Ca<sub>4</sub>TaSbN<sub>6</sub> [C2] by HSEsol+SOC → volume of the unit cell 366.7 Å³, number of atoms in the cell 24, volume per atom 15.28 Å³
Sr<sub>3</sub>BPO<sub>3</sub> [P6<sub>3</sub>/mmc] by r2SCAN+D4 → volume of the unit cell (Z = 2) 302.8 Å³
Ni<sub>3</sub>AuP<sub>8</sub> [R-3] by r2SCAN meta-GGA → volume of the unit cell (hexagonal axes, Z = 3) 516.2 Å³
zinc blende aluminum arsenide by MACE-MPA-0 (machine-learned potential) → volume of the unit cell 187.0 Å³, number of formula units Z 4
BaSrCo<sub>4</sub>P<sub>8</sub> [P4/mmm] by MACE-MPA-0 (machine-learned potential) → volume of the unit cell (14 atoms) 239.9 Å³
tungsten diphosphide (WP<sub>2</sub>) [C2/m] by r2SCANh → volume of the unit cell 174.6 Å³, number of atoms in the cell 12
Mg<sub>8</sub>NiRh<sub>12</sub>CuAs<sub>12</sub> [Pm-3m] by r2SCAN meta-GGA → volume of the unit cell (34 atoms) 532.4 Å³, volume per atom 15.66 Å³
La2Pd2PAsO2 [P4mm] by r2SCAN meta-GGA → volume of the unit cell (Z = 1) 146.7 Å³
In<sub>2</sub>PAs [P-4m2] by RPBE → volume of the unit cell (4 atoms) 115.6 Å³
LiUO<sub>3</sub> [R3c] by r2SCAN meta-GGA → volume of the unit cell (hexagonal axes, 30 atoms) 383.1 Å³
K<sub>5</sub>LiSe<sub>3</sub> [P-62m] by DFT (PBEsol) → volume of the unit cell 309.5 Å³, number of atoms in the cell 9
RuIrGa2 [P4/mmm] by MS1 → volume of the unit cell (Z = 1) 53.88 Å³
C<sub>10</sub>H<sub>8</sub>Br<sub>2</sub>Cl<sub>2</sub>N<sub>2</sub>Pt [P-1] by HSE06+D3(BJ) → volume of the unit cell 321.4 Å³, number of formula units Z 1
RbKPb2Bi2 [P3m1] by DFT (PBEsol) → volume of the unit cell 241.0 Å³, number of atoms in the cell 6, volume per atom 40.17 Å³
calcium uranate (CaUO<sub>4</sub>) [R-3m] by PET-OMat-S (machine-learned potential) → volume of the unit cell (hexagonal axes) 234.2 Å³, number of atoms in the cell 18
h-yttrium indium oxide by RPBE → volume of the unit cell 442.2 Å³, number of formula units Z 6